First-principles data

Calculations on an ultrathin sheet of 4H(b)-tantalum(IV) selenide (4-layer stack) with rev-vdW-DF2 (remark: doubtful: differences from other cells or methods may come from unequal k-meshes, smearings or other settings) yield a cleavage energy of 0.40 J/m^2.